Computed values

Q: What does r²SCAN + spin-orbit coupling give for Ir3DyB2 (P6/mmm, no. 191) (remark: The undoped crystal's own electrons and holes change the coefficient by 10 μV/K or more up to 10²¹ per cm³ at 300 K, up to 10²¹ at 600 K and up to 10²¹ at 900 K, and the second set's often at heavier doping and lower temperature too. Those values, of which some even have their sign reversed, hang on the overlap, and on giving electrons and holes the same relaxation time. r2SCAN can close a real gap. In the DFT code and without spin-orbit coupling, HSE06 gives these bands no gap)?
A: The intrinsic a-axis conductivity per unit relaxation time (σ$_a$/τ) at room temperature is 190 ×10¹⁸ per Ω m s, the intrinsic a-axis conductivity per unit relaxation time (σ$_a$/τ) at T = 600 K is 190 ×10¹⁸ per Ω m s, the intrinsic a-axis conductivity per unit relaxation time (σ$_a$/τ) at T = 900 K is 190 ×10¹⁸ per Ω m s, the intrinsic c-axis conductivity normalised by the relaxation time τ at room temperature is 670 ×10¹⁸ per Ω m s, the intrinsic c-axis conductivity normalised by the relaxation time τ at 600 K is 700 ×10¹⁸ per Ω m s and the intrinsic c-axis conductivity normalised by the relaxation time τ at 900 K is 710 ×10¹⁸ per Ω m s.

Task: estimate the r²SCAN + spin-orbit coupling result for ordered W$_{0.5}$Mo$_{0.5}$S$_2$ (Amm2, no. 38) (remark: The undoped crystal's own electrons and holes change the coefficient by 10 μV/K or more up to 10¹⁸ per cm³ at 900 K, and the second set's often at heavier doping and lower temperature too. Those values hang on the gap, and on giving electrons and holes the same relaxation time. r2SCAN usually makes a gap too narrow. HSE06 gives these bands a gap of 1.49 eV).
Answer: intrinsic a-axis conductivity per unit relaxation time (σ$_a$/τ) at T = 600 K 0.00023 ×10¹⁸ per Ω m s, intrinsic a-axis conductivity per unit relaxation time (σ$_a$/τ) at T = 900 K 0.015 ×10¹⁸ per Ω m s, undoped electrical conductivity over relaxation time along the b axis at 600 K 0.00016 ×10¹⁸ per Ω m s, undoped electrical conductivity over relaxation time along the b axis at 900 K 0.0098 ×10¹⁸ per Ω m s, intrinsic c-axis conductivity normalised by the relaxation time τ at 600 K 0.00021 ×10¹⁸ per Ω m s and intrinsic c-axis conductivity normalised by the relaxation time τ at 900 K 0.013 ×10¹⁸ per Ω m s